Calculated properties

zinc-blende GaN in F-43m by PBEsol → cell volume V (8 atoms) 90.92 Å³
ordered MgSe₀.₂S₀.₈ in R3m, No. 160 by HSE06+D3 → cell volume V (hexagonal axes, 30 atoms) 518.7 Å³